DFT results

| Compound | Symmetry | Theory | Result |
|---|---|---|---|
| VBO$_{4}$ | Pnma | r²SCAN+rVV10 | unit cell volume (Z = 4) 291.1 Å³ |
| zinc-blende ZnS | F-43m | revPBE | unit cell volume (Z = 4) 165.4 Å³ |
| SnZrO3 | P4mm | MACE-MPA-0 (machine-learned potential) | unit cell volume (5 atoms) 76.04 Å³; volume per atom 15.21 Å³ |
| Mg$_{2}$Au$_{2}$Al intermetallic | C2/m | HSE06 | unit cell volume (10 atoms) 188.9 Å³; volume per atom 18.89 Å³ |